DFT results

With vdW-DF-cx, we obtain for the Rh₅Sn (010) surface (C2/m) (3.9 Å thin film) a DOS within ~0.2 eV of EF of 2.032 states/eV per atom.
Calculations on Sc₃InB₄ (Pmmm) with r2SCAN+SOC yield a DOS within ~0.2 eV of EF of 0.350 states/eV per atom.
Calculations on SrYZn2Ga2 (P-3m1) with r2SCAN+rVV10 yield a DOS within ~0.2 eV of EF of 0.366 states/eV per atom.
With PBEsol, we obtain for Mo₆RhAg (Pm3̄) a DOS within ~0.2 eV of EF of 1.120 states/eV per atom, a Voigt–Reuss–Hill shear modulus of 61.90 GPa, a Hill-averaged Young's modulus of 172.2 GPa, an elastic modulus C11 of 470.0 GPa, an elastic modulus C12 of 158.8 GPa and an elastic modulus C44 of 29.62 GPa.
With r2SCAN-L, we obtain for RhCo6 (C2/m) a DOS within ~0.2 eV of EF of 1.044 states/eV per atom, a spin polarization near the Fermi level of -69.77 % and a largest on-site spin moment of 1.757 Bohr magnetons.
Calculations on CrFe₅In₂ (I4/mmm) with PBEsol yield a DOS within ~0.2 eV of EF of 0.889 states/eV per atom, a spin polarization near the Fermi level of -6.40 %, a Voigt–Reuss–Hill shear modulus of 57.62 GPa, a Hill-averaged Young's modulus of 151.2 GPa, an elastic modulus C11 of 236.8 GPa and an elastic modulus C12 of 19.49 GPa.
With LDA, we obtain for Cu₂Co₂PtNi (P4/mmm) (under biaxial strain of +0.5% in the (001) plane) a DOS within ~0.2 eV of EF of 1.220 states/eV per atom, a spin polarization near the Fermi level of -67.65 % and a largest on-site spin moment of 1.665 Bohr magnetons.
With PBEsol, we obtain for TiMoFe2As4 (Pm) (on the lattice of CrMoFe2As4) a DOS within ~0.2 eV of EF of 0.733 states/eV per atom, a spin polarization near the Fermi level of 1.80 % and a largest on-site spin moment of 1.519 Bohr magnetons.
Calculations on the NbMo₃ (110) surface (Fm3̄m) (11.2 Å thin film) with r2SCAN+D3(BJ)-ATM (remark: doubtful) yield a DOS within ~0.2 eV of EF of 0.707 states/eV per atom.
With LDA, we obtain for Hf₄Ru₃Zn (P4/mmm) (at p = 4 GPa) a DOS within ~0.2 eV of EF of 0.279 states/eV per atom.
With WC, we obtain for AlAgCu2 (P2/m) (on the lattice of NiAgCu2) a DOS within ~0.2 eV of EF of 0.289 states/eV per atom and an average Fermi velocity of 8.971 10⁵ m/s.
With r2SCAN-L, we obtain for PtAg3 (Pm-3m) (+3.6% shear strain between [001] and [110]) a DOS within ~0.2 eV of EF of 0.252 states/eV per atom, an average Fermi velocity of 9.526 10⁵ m/s, a strain energy per atom of 3.272 meV/atom and a shear component of the stress tensor of 1.850 GPa.
With LDA, we obtain for the MoCr (110) surface (Pm3̄m) (8.4 Å thin film) a DOS within ~0.2 eV of EF of 1.166 states/eV per atom.
Calculations on Sc4RuCo (I422) (at 2 GPa) with r²SCAN yield a DOS within ~0.2 eV of EF of 0.915 states/eV per atom.
With r²SCAN, we obtain for Cu2In (Cmcm) (+1.5% biaxial strain in the (001) plane) a DOS within ~0.2 eV of EF of 0.268 states/eV per atom, a strain energy per atom of 1.820 meV/atom and an average in-plane stress (tensile positive) of 1.419 GPa.
With r2SCAN+SOC, we obtain for the HfVGe (100) surface (P4/nmm) (3.7 Å thin film) a DOS within ~0.2 eV of EF of 1.070 states/eV per atom.